Computed values

Pd5Se (C2/m), (100) surface, 7.7 Å film by DFT (PBEsol) → surface energy γ 0.83 J m-2
Zr$_2$MoSi$_2$ (211) surface (P4/mbm) by DFT (r2SCAN) → surface energy γ 2.17 J m-2
LaPd$_2$O$_4$ (211) surface (I4$_1$/a) by DFT (r2SCAN) → surface energy γ 1.25 J m-2
ZrGe (110) surface (Pnma) by r2SCAN+rVV10 → surface energy γ 1.72 J m-2
(010) Au1 In2 Pd1 Rh1 surface (Pmc2₁) by r2SCAN+rVV10 → surface energy γ 1.37 J m-2
CaMgGeO$_4$ olivine (100) surface by DFT (r2SCAN) → surface energy γ 1.11 J m-2
Sn$_2$Ge$_3$PI (013) surface (Fdd2) by DFT (r2SCAN) → surface energy γ 0.33 J m-2
NaV$_3$N$_4$ (01-11) surface (P-3m1) by DFT (r2SCAN) → surface energy γ 0.82 J m-2
BeZnGe2As4 (I-4), (116) surface by DFT (r2SCAN) → surface energy γ 0.87 J m-2
CuBSeS (102) surface (I2$_1$2$_1$2$_1$) by DFT (r2SCAN) → surface energy γ 0.39 J m-2
Mo$_3$Zn$_2$N (111) surface (P4$_1$32) by DFT (r2SCAN) → surface energy γ 2.26 J m-2
ScNi4Sn (F-43m), (100) surface, no spin by DFT (r2SCAN) → surface energy γ 1.76 J m-2
Ir$_4$Si$_5$ (001) surface (P2$_1$/m) by r2SCAN+rVV10 → surface energy γ 2.28 J m-2
Tl$_2$Ti$_2$O$_7$ (331) surface (Fd-3m) by DFT (r2SCAN) (remark: perhaps lowered by a distortion) → surface energy γ 0.86 J m-2
NiTa2O6 (P42/mnm), (100) surface by r2SCAN+U → surface energy γ 1.34 J m-2
SrPd$_2$In (10-10) surface (P6$_3$/mmc), 11.9 Å thick layer by DFT (LDA) (remark: doubtful: it includes the strain energy of another functional's geometry) → surface energy γ 1.28 J m-2